First-principles data

Task: estimate the r2SCAN result for PbCu₃O₄ [Imma, No. 74].
Answer: theoretical least direct gap 1.01 eV